First-principles data

Crystal, Symmetry, Functional, Result
lutetium uranium oxide Lu3U2O10, C2/m, r²SCAN+U, formation energy relative to the convex hull 18 meV per atom; mass per unit volume 10.55 g/cc
CH5N5O, Fdd2, r²SCAN+rVV10, formation energy relative to the convex hull 155 meV per atom; crystal binding energy relative to isolated atoms 4.13 eV atom⁻¹; mass per unit volume 1.65 g/cc